Simulation summary

At the PET-MAD-S 1.6 (machine-learned potential) level, GePb3 (P-4m2) shows a unit cell volume of 146.5 Å³ and a number of atoms in the cell of 4.

At the r²SCAN+U level, Cs2MnSnO4 (I-4) shows a unit cell volume of 326.2 Å³ and a number of formula units Z of 2.